Calculated properties

Rb2Ti2O5 in C2/m by r2SCAN shifted to the HSE06 gap -> n (E ∥ b, λ = 589 nm) 1.81, n (λ = 589 nm, E nearly ⊥ bc) 1.86, RI at 589 nm (7° from the c axis) 1.94
ScZn$_{3}$P$_{3}$ in #194 by r2SCAN shifted to the HSE06 gap -> RI at 589 nm (polarization ⊥ c) 4.23, index of refraction for c-polarized light (589 nm) 4.76
RbAlBr4 in Pnma by r2SCAN+rVV10 shifted to the HSE06 gap -> refractive index n along [100] at λ = 589 nm 1.74, n (E ∥ b, λ = 589 nm) 1.73, index of refraction for c-polarized light (589 nm) 1.73
Li$_{3}$ScTi$_{2}$S$_{6}$ in #2 by r2SCAN shifted to the HSE06 gap -> RI at 589 nm (40° from the c axis) 0.72, index of refraction at 3° to the a-axis for a wavelength of 589 nm 1.47, n(589 nm) at 33° from the b axis 2.42
Na3Sr2EuSb2As in Amm2 by r2SCAN+rVV10 shifted to the HSE06 gap -> refractive index n along [100] at λ = 589 nm 2.74, n (E ∥ b, λ = 589 nm) 3.04, index of refraction for c-polarized light (589 nm) 3.03